DFT results

compound; symmetry; method; result
orthorhombic CaNbO3; -; DFT (PBEsol); cell volume V (Z = 4) 241.2 Å³
FeCoB8; Pmn21; DFT (r2SCAN); "unit cell volume (Z = 2) 143.4 Å³; volume per atom 7.170 Å³"
Ta3C2O2; R-3m; r²SCAN+rVV10; "volume of the conventional unit cell (hexagonal axes, 21 atoms) 239.2 Å³; volume per atom 11.39 Å³"
Chevrel-phase Mo3Se4; -; DFT (r2SCAN); "cell volume V (hexagonal axes) 934.1 Å³; number of formula units Z 6"
NdNiIn; P-62m; DFT (r2SCAN); volume of the unit cell (Z = 3) 192.4 Å³
AlSe; R3m; rev-vdW-DF2; unit-cell volume (hexagonal axes, 12 atoms) 302.4 Å³
CsRh4GeSiAs; Pmmm; DFT (PBEsol); "unit cell volume 961.0 Å³; number of formula units Z 6; volume per atom 20.02 Å³"
In4NSb3; Pmm2; BEEF-vdW; "unit cell volume (Z = 1) 247.2 Å³; volume per atom 30.90 Å³"
NaCa2N6; I4/mmm; DFT (r2SCAN); "volume of the conventional unit cell 227.0 Å³; number of formula units Z 2; volume per atom 12.61 Å³"
Na2TlRhO4; P2/m; DFT (r2SCAN); unit-cell volume (Z = 1) 96.96 Å³
Zr2HfC3; Immm; PET-MAD-S 1.6 (machine-learned potential); "unit cell volume 155.4 Å³; number of formula units Z 2"
Co7Al; P-6m2; DFT (r2SCAN); "volume of the conventional unit cell 87.52 Å³; number of atoms in the cell 8"